Simulation summary

Q: What does PBEsol give for triclinic ordered MgAu2Se1.5S2.5 (P1)?
A: The mean electron effective mass is 0.77 electron masses.

Task: estimate the PET-OMat-S (machine-learned potential) result for NiAu2CuSn2 (Immm) (at 4 GPa).
Answer: lowest optical phonon at the zone centre (negative if imaginary) 51.16 cm⁻¹

Task: estimate the r2SCAN result for Y3Sc2S7 (Cm).
Answer: elastic constant (C46) -3.4 GPa

Task: estimate the r2SCAN+U result for tetragonal GaMn7Ba24O40 (I-4m2) (remark: the magnetic order is undecided).
Answer: largest atomic moment 2.37 μB, magnetisation 0.04 T and lead of parallel spins over the best other order -2 meV per magnetic atom